MgMoN₂(101̄0)/AlN(101̄0) was studied in r²SCAN+rVV10, where its W_sep equals 1.27 J m-2, its minimum atom–atom distance between film and substrate equals 2.30 angstrom and its interface dipole Δ equals 0.0140 eV.
Within r²SCAN+rVV10, Pm-3m KNiF3(100) on I-42m Cu2CdSnS4(001) is found to have a W_sep of 0.70 J m-2, a minimum atom–atom distance between film and substrate of 2.20 angstrom and an interface dipole Δ of 0.66 eV.